Calculated properties

HSE06, on the structure from r2SCAN+rVV10, of the electrons alone, at long wavelengths run on tin(II) oxide in R3 finished: HSE06-calculated refractive-index anisotropy Δn = 0.145, HSE06 refractive index = 2.595; vs measured: SnO (P4/nmm): refractive index = 2.78 (at 589 nm)
HSE06, on the structure from r2SCAN+rVV10, of the electrons alone, at long wavelengths run on ZnSn7O8 in R3 finished: HSE06-calculated refractive-index anisotropy Δn = 0.034, HSE06 refractive index = 2.413